Simulation summary

Ba2SmGaS5 (Ima2) by derived from HSE06, and from the study of doping limits (r2SCAN, against HSE06's band edges) => width of the Fermi-level window between the doping limits 0.91 eV